First-principles data

As2P3SbY6 in C2/m was studied in r²SCAN, where its formation energy equals -1.75 eV per atom.
Within r2SCAN+U, LiNpSb2O8 in Cmmm is found to have a formation energy of -2.17 eV per atom.